Formula	Symmetry	Method	Result
WAu	Pm-3m	TPSS	unit-cell volume 33.26 Å³; number of formula units Z 1
Pb₅HgSe₄Te₂	P-6m2	SevenNet-0 (machine-learned potential)	unit-cell volume (12 atoms) 463.7 Å³
BiAuHfTe₄	P-3m1	r2SCAN+rVV10	unit-cell volume (Z = 4) 874.4 Å³
PbO	Fmm2	r2SCAN+rVV10	unit-cell volume 339.0 Å³; number of formula units Z 8
Cs₂SiCl₂F₄	I4/mmm	GGA-PBEsol	unit-cell volume (Z = 2) 403.2 Å³
WReS₃Se	P3m1	r2SCAN+D3(BJ)	unit-cell volume (6 atoms) 109.7 Å³; volume per atom 18.28 Å³
YPdPt	Cmcm	r²SCAN	unit-cell volume (Z = 4) 227.3 Å³; volume per atom 18.94 Å³
Mg₃Zr₄N₇	I4/mmm	r2SCAN+rVV10	unit-cell volume (28 atoms) 318.9 Å³; volume per atom 11.39 Å³
Mn3Rh4Ge	I4/mmm	r²SCAN	unit-cell volume (Z = 2) 221.4 Å³; volume per atom 13.84 Å³
Mg₂PdAg	P4/mmm	PET-OMat-S (machine-learned potential)	unit-cell volume (4 atoms) 69.61 Å³
BaSrMgPd	R3m	AM05	unit-cell volume (hexagonal axes) 436.1 Å³; number of atoms in the cell 12
KNaBi₂Hf₄O₁₂	Pmm2	SevenNet-l3i5 (machine-learned potential)	unit-cell volume 286.4 Å³; number of formula units Z 1
LaCo₄Al	Cmmm	GGA-PBEsol	unit-cell volume 172.9 Å³; number of atoms in the cell 12
CaH₄CdO₄	P2/m	SevenNet-0+D3(BJ) (machine-learned potential)	unit-cell volume 103.2 Å³; number of formula units Z 1; volume per atom 10.32 Å³
GaSe	Cm	HSE06+D3(BJ)	unit-cell volume (Z = 4) 188.5 Å³; volume per atom 23.56 Å³
LiCuS	Cmme	r2SCANh	unit-cell volume (12 atoms) 204.4 Å³; volume per atom 17.03 Å³